| compound | symmetry | theory | result |
|---|---|---|---|
| tetragonal BeNiCl (beryllium nickel chloride) | No. 129 | r²SCAN+rVV10 | crystal density 3.29 g/cm³; cohesive energy (E_coh) 3.67 eV atom⁻¹; D(E_F) 0.423 per eV per atom |
| CdUO4 | R-3m | HSE06 | computed band gap E_g 3.55 eV |